Computed values

With r²SCAN, we obtain for NaScS2O8 [P-3m1, trigonal] (remark: without LO-TO splitting) a top zone-centre optical mode of 1303 cm^-1. Calculations on K2Fe(SO4)F3 [Pbcn, orthorhombic] with r2SCAN+U yield a vibrational free energy at 50 K of 67 meV atom⁻¹, a vibrational free energy at 100 K of 65 meV atom⁻¹, a vibrational free energy at 200 K of 51 meV atom⁻¹, a vibrational free energy at 298 K of 30 meV atom⁻¹, a vibrational free energy at 600 K of -71 meV atom⁻¹ and a vibrational free energy at 1000 K of -259 meV atom⁻¹. With r²SCAN, we obtain for Li3NbS4 [P-43m, cubic] a bulk modulus B_0 of 12 GPa. Calculations on post-aragonite SrCO3 [Pmmn] with r²SCAN yield a valence-band Fröhlich constant of 8.46 and a mean longitudinal optical phonon energy of 40 meV. With r²SCAN, we obtain for the point defect Va_{B}^{0} in Ca2CoRu3B4 [P-4m2, tetragonal] (site 2g at 0 0.5 0.94, B-rich) an E_f of 2.26 eV. With r²SCAN, we obtain for LaCu3Ge [Cmcm, orthorhombic] a ħω_p of 3.59 eV, a root-mean-square Fermi velocity of 4.64 ×10⁵ m/s, an electrical resistivity times electron MFP of 19.0 ×10⁻¹⁶ Ω m², a plasma frequency along the direction where it is lowest of 3.24 eV, a plasma frequency along the direction where it is highest of 3.79 eV and a ρλ along the most favorable axis of 17.1 ×10⁻¹⁶ Ω m². Calculations on Mg2Si [Fm-3m] (+0.8% uniaxial strain along [111]) with PBEsol yield a wavenumber of the lowest-lying optical phonon at the Brillouin zone centre (negative if imaginary) of 258.1 cm^-1. Calculations on ordered Sn0.25Si0.75 [P2/m, monoclinic] with r²SCAN yield a bulk modulus B_0 of 76 GPa. Calculations on LuAu2 [P6/mmm, hexagonal] (+1.2% uniaxial strain along [0001]) with r²SCAN yield an average lateral strain of -0.169 %. Calculations on the point defect Sn_{Sr} in SrSn(PO4)2 [C2/c, monoclinic] with r2SCAN with HSE06 band edges (remark: further charges may be stable) yield a 0–0 transition energy for electron capture starting from charge state +1 of 4.32 eV, a structural relaxation energy after a defect of charge +1 captures an electron of 1.25 eV, an average phonon energy for electron capture in charge state +1 of 68 meV, a lower limit on the Huang–Rhys factor for electron capture by a center of charge +1 of 18.4, a classical NMP barrier (e⁻ capture, initial charge state +1) of 1.88 eV and an emission maximum assuming radiative electron capture by a center of charge +1 of 3.07 eV. With PBEsol, we obtain for Au2HgGeS4 [Pmn21, orthorhombic] (remark: doubtful) a harmonic mean of the directional hole effective masses of 1.075 m0. Calculations on Ti2NbZnN [P4/mmm, tetragonal] with r²SCAN yield a ħω_p of 2.12 eV, a root-mean-square Fermi velocity of 3.03 ×10⁵ m/s, an electrical resistivity times electron MFP of 35.0 ×10⁻¹⁶ Ω m², a plasma frequency along the direction where it is lowest of 1.87 eV, a plasma frequency along the direction where it is highest of 2.54 eV and a ρλ along the most favorable axis of 25.8 ×10⁻¹⁶ Ω m². Calculations on FrCuBr2 [P42/m, tetragonal] with r2SCAN+rVV10 yield a calculated band gap of 2.05 eV. Calculations on TaNi7Pt4 [P-1] with r²SCAN yield a ρ × λ (worst axis) of 14.4 ×10⁻¹⁶ Ω m² and a transport spin polarization P_t of 22 %. With r²SCAN, we obtain for Nb5Cu4Si4 [I4/m, tetragonal] an elastic stiffness C11 of 310 GPa, an elastic stiffness C12 of 142 GPa, an elastic stiffness C13 of 134 GPa, an elastic stiffness C33 of 305 GPa, an elastic stiffness C44 of 133 GPa and an elastic stiffness C66 of 113 GPa. With r2SCAN+rVV10, we obtain for CuInAt4 [I-4, tetragonal] a V/N of 40.2 Å^3/atom. With derived from G0W0@HSE06, we obtain for HgZn2Se3 [Cc] a G₀W₀ quasiparticle gap opening relative to HSE06 of 0.37 eV. Calculations on MgNb2O4 [Pnnm, orthorhombic] with r²SCAN yield a bulk modulus B_0 of 178 GPa. Calculations on lithium hexafluoroantimonate [R-3, rhombohedral] (at 300 K) with r²SCAN yield an a-axis lattice thermal conductivity of a single 100 nm grain of 1.6 W/m-K, a grain-interior phonon thermal conductivity parallel to b at 100 nm grain size of 1.6 W/m-K and a single-grain lattice thermal conductivity κ_l (c axis, 100 nm grain) of 1.7 W/m-K. With SevenNet-0 (machine-learned potential), we obtain for Cd2Zn3Se4Te [R3m] a G_H of 15.95 GPa, a Hill-averaged Young's modulus of 43.11 GPa, an elastic tensor component C11 of 69.97 GPa, an elastic tensor component C12 of 35.58 GPa, an elastic tensor component C13 of 33.86 GPa and an elastic tensor component C33 of 89.25 GPa. Calculations on La3Ta2N5Se2 [I4/mmm, tetragonal] with HSE06 + SOC yield a Seebeck coefficient along a at zero doping and T = 600 K of -324 μV/K, a Seebeck coefficient along a at zero doping and T = 900 K of -236 μV/K, a S_c (undoped, 600 K) of 880 μV/K and a S_c (undoped, 900 K) of 648 μV/K. With r²SCAN, we obtain for CaRhIn [Pnma] a V/N of 21.8 Å^3/atom. Calculations on Cs2NaNbF6 [Fm-3m, cubic] with r²SCAN yield an EFG tensor eigenvalue V_zz for F of 6.14 ×10²¹ V/m² and an electric field gradient asymmetry η at the fluorine nucleus of 0.00. Calculations on In4Se3S2 [C2/m, monoclinic] with r2SCAN+rVV10 yield an interband ε_2 at 3 eV of 7.6 and an interband ε_2 at 5 eV of 9.6.